Simulation summary

SG4 predicts that V4NiPd [P2/m] has a calculated bandgap energy of 0.00 eV.

r2SCAN + SOC predicts that electrons in Ca2MgSb2 [Cmc21] (remark: The undoped crystal's own electrons and holes change the coefficient by 10 μV/K or more up to 10¹⁸ per cm³ at 900 K, and the second set's often at heavier doping and lower temperature too. Those values hang on the gap, and on giving electrons and holes the same relaxation time. r2SCAN usually makes a gap too narrow. HSE06 gives these bands a gap of 0.85 eV) has a maximum PF/τ at 300 K of 4.0 ×10¹⁰ W/(m K² s) and a maximum PF/τ at 600 K of 11 ×10¹⁰ W/(m K² s).

PET-OMAD-S (machine-learned potential) gives HgMg4Se4Te [Imm2] a lowest Γ-point phonon frequency excluding acoustic modes (imaginary reported as negative) of 23.01 cm⁻¹.

r2SCAN+rVV10 gives MoSi2(110)/monolayer antimonene an unrelaxed interfacial cleavage energy of 1.30 J m⁻², a monolayer–substrate separation of 2.64 angstrom, a contact work function of 4.14 eV and a sheet-induced vacuum level shift of -0.0617 eV.

r2SCAN+U gives Cu2Mn2O7 [C2/c] a distance to the convex hull of 231 meV/atom and a ρ of 4.25 g/cm3.

MS2 gives V4AlInC2 [P-3m1] (2 + 2 superlattice) a density of electronic states g(E) within roughly 0.4 eV on either side of the Fermi level of 0.600 states/eV per atom.

HSE06 gives Na3Sc2RuO6 [C2/m] a largest unsigned sphere-projected magnetic moment among ruthenium sites of 0.68 μ_B.

r2SCAN+U+rVV10 predicts that CdMn2Br6 [C2/m] has a layer thickness d (between outermost atomic centres) of 3.12 angstrom, a lattice strain on going from bulk to free-standing monolayer of 0.0 %, a bulk interlayer spacing of 6.28 angstrom and a closest interlayer contact distance of 3.82 angstrom.